crystal  symmetry  system  method  remark  result  experimental value
PaMnH6  R-3m  -  DFT-HSE06  -  calculated direct band gap 1.80 eV; calculated SOC-corrected band gap 1.28 eV; calculated E_g^dir (with SOC) 1.60 eV  -
W2SeS3  Pm  -  DFT-r2SCAN  -  powder SHG coefficient 15.0 pm/V; max. d_SHG (all polarizations parallel) 22.2 pm/V; Miller's rule coefficient Δ 0.015 pm/V  -
C4H3N3  Pc  -  r2SCAN+rVV10  -  electron density-of-states effective mass 7.5 m_e; effective density of states in the conduction band at 300 K 5.1e+20 cm^-3; energy separation to the next conduction band 0.00 eV; effective mass of holes 12 m_e; hole DOS effective mass 13 m_e; hole effective density of states (Nv) at 300 K 1.2e+21 cm^-3  -
AgBi2VO6  R3  -  DFT-r2SCAN  -  shortest V–O distance 1.74 Å; shortest Bi–O distance 2.18 Å; shortest Ag–O distance 2.26 Å  -
La2Rh2AsPO2  P4mm  -  DFT-r2SCAN  -  K 100 GPa  -
Mn2Rh5Cu  I4/mmm  at p = 4 GPa  DFT-PBEsol  not the ground state  DOS within ~0.4 eV of E_F 1.225 states/eV per atom; maximum atom-resolved spin moment 2.887 μ_B  -
TiAl (001) (P4/mmm)/InSe (0001) (R3m) interface, coincidence cell 2  -  -  r2SCAN+rVV10  -  closest atomic contact across the interface 2.49 Å; interfacial dipole energy -0.431 eV  -
amorphous SiO2  -  Be on Si's site  DFT-HSE06  this method missed its lab check; a learned potential made the glass; HSE06 spreads holes too much in silica  std. dev. over sites, vertical level vs. VBM, -1 → 0 0.09 eV; std. dev. over sites, vertical level vs. VBM, -1 → -2 0.24 eV; std. dev. over sites, vertical level vs. VBM, -2 → -1 0.06 eV  -
C12H21ClN2O  P-1  -  r2SCAN+rVV10  -  abs(C_Q) for Cl 7.00 MHz; max. NQR freq. (Cl) 3.85 MHz  -
P-62m TaN(10-10) on Cmcm Ta3N5(001)  -  -  r2SCAN+rVV10  -  closest atomic contact across the interface 2.00 Å  -
Pt8Zn2Ge  C2/m  -  DFT-r2SCAN  -  V_zz(Zn) -3.07 ×10²¹ V/m²; EFG asymmetry (Zn) 0.28; abs(C_Q) for Zn 9.06 MHz; max. NQR freq. (Zn) 2.68 MHz; V_zz(Ge) -8.35 ×10²¹ V/m²; EFG asymmetry (Ge) 0.29  -
Fm-3m YSe(100) on Fm-3m LuN(100)  -  -  r2SCAN+rVV10 with HSE06 band edges  this method failed a lab check: a barrier's change between two metals on one substrate  Schottky barrier Φ_n -0.13 eV; Schottky barrier Φ_p 1.19 eV  -
LiIn2AsTe2  P-4m2  -  DFT-HSE06  -  calculated direct band gap 1.30 eV; calculated SOC-corrected band gap 1.08 eV  -
zircon (ZrSiO4)  -  cerium-for-zirconium substitution (Ce_Zr), 1 out of 6  DFT-HSE06  -  calculated width of the largest electronic gap close to E_F 3.935 eV; calculated E_gap (HOMO-LUMO) 3.935 eV  undoped ZrSiO4 (body-centred tetragonal, I41/amd): band gap = 6.5 eV (approximate)
6H-perovskite Ba3NiRu2O9  -  -  r2SCAN+U  -  ratio of bulk to shear moduli (K/G) 2.05; compressional wave velocity 5.49 km s⁻¹; transverse wave speed c_T 2.99 km s⁻¹; mean acoustic wave velocity 3.33 km s⁻¹; T_Debye 416 K; glass limit of κ_lat 1.1 W m⁻¹ K⁻¹  -
P63mc AlN(0001)B on 6H SiC(0001)A, fit 3  -  -  r2SCAN+rVV10  -  interfacial separation energy per unit area 7.21 J/m²; minimum atom–atom separation across the interface 1.82 Å; dipole at the interface -1.73 eV  -
AgCu  Pm-3m  lattice parameters set to PdCu values  DFT-PBEsol  doubtful  average electron speed at the Fermi level 11.16 10⁵ m/s  -
HfZr2Fe3  P4/mmm  -  DFT-r2SCAN  -  antiferromagnetic ordering temperature 537 K; magnetic ordering temperature in the mean-field approximation 639 K; Curie-Weiss temperature θ_CW 296 K; lowest magnon velocity 40 km s⁻¹  -
Cu7Al  Fm-3m  -  WC  -  DOS within ~0.4 eV of E_F 0.291 states/eV per atom  -
CsHo2Te3  P-6m2  -  DFT-r2SCAN  -  heat of formation -1.59 eV per atom  -
BaSrAsBr  R3m  -  r2SCAN+rVV10  -  barium 5p occupation number per atom 6.0; barium 5p band centre (filled states only, valence band top at zero) -12.88 eV; arsenic 4s occupation number per atom 1.8; arsenic 4s band centre (filled states only, valence band top at zero) -8.44 eV; arsenic 4p occupation number per atom 5.0; arsenic 4p band centre (filled states only, valence band top at zero) -0.45 eV  -
Pm-3m SrMg(111) on P-3m1 TiS2(0001)  -  -  r2SCAN+rVV10  -  closest atomic contact across the interface 2.49 Å; interfacial dipole energy -2.92 eV  -
antiperovskite Mg3BiN  -  oxygen-for-bismuth substitution (O_Bi)  r2SCAN with HSE06 band edges  -  photoluminescence linewidth at 300 K for recombination of a valence-band hole with the defect in charge state 0 0.37 eV  -
PbNb3S6  P6_3/mcm  -  DFT-r2SCAN  -  visible light transmittance of a 10 nm film 42 %; width of the hyperbolic frequency range 0.15 eV; average interband ε₂ between 800 and 2500 nm 0.99  -
BeO (10−10) with a Hf (0001) overlayer  -  -  r2SCAN+rVV10  this method failed a lab check: a work of adhesion's change between two substrates  interfacial cleavage energy 1.21 J/m²; work of adhesion W_ad (at most 2γ_metal) 1.21 J/m²; equilibrium contact angle 116 °  -
Sc5Bi3  Pnma  neutral vacancy on the bismuth sublattice (V_Bi), Wyckoff 4c, x = 0.47, y = 0.25, z = 0.1, bismuth-rich  DFT-r2SCAN  -  ΔE_f without atomic relaxation 3.48 eV; total magnetic moment change ΔM 4.3 μ_B  -
SrMg2Au2  P4/mmm  -  DFT-r2SCAN  -  ε_2^inter(3 eV) 2.7; ε_2^inter(5 eV) 4.1  -
SrAg2GeS4  I222  -  DFT-r2SCAN  -  calculated band gap E_g 0.85 eV  SrAg2GeS4 (tetragonal): band gap = 1.73 eV
Mg2Zn2SiN4  Cmcm  -  DFT-r2SCAN  -  net magnetization 0.00 μB/atom  -
anatase (TiO2)  -  complex of a vacancy on the oxygen sublattice and a vacancy on the titanium sublattice (V_O–V_Ti)  DFT-HSE06  the host may rearrange around v_O–v_Ti(0)  metastable (0/−) charge transition level above the VBM 2.32 eV; metastable (0/−) charge transition level below the CBM 1.33 eV  -
AuBiOTe  Cmme  at 3 GPa  DFT-PBEsol  -  DOS within ~0.2 eV of E_F 0.024 states/eV per atom  -
polar orthorhombic ZrO2  -  silver-for-zirconium substitution (Ag_Zr)  DFT-HSE06  -  (2−/3−) charge transition level above the VBM 2.67 eV; (2−/3−) charge transition level below the CBM 2.84 eV  -